GGA-PBEsol gives Pt$_5$NiGe$_3$Si in Amm2 a volume of the conventional unit cell of 304.6 Å³ and a number of atoms in the cell of 20.
r²SCAN predicts that NaNbSe$_3$ in R3c has a volume of the conventional unit cell (hexagonal axes) of 749.4 Å³ and a number of atoms in the cell of 30.
PET-MAD-S 1.6 (machine-learned potential) gives Ag$_2$Al$_2$S$_3$Te in C2 a volume of the conventional unit cell of 373.4 Å³ and a number of atoms in the cell of 16.
revPBE+D3 predicts that covellite copper monosulfide in P6$_3$/mmc has a volume of the conventional unit cell of 193.9 Å³, a number of atoms in the cell of 12 and a volume per atom of 16.16 Å³.